First-principles data

crystal; space group; method; remark; energy of mixing from MgPtSb and MgAgSb in the F-43m structure [meV/atom]
PtAg3Mg4Sb4; P-43m, #215; r2SCAN-L; doubtful; -5.106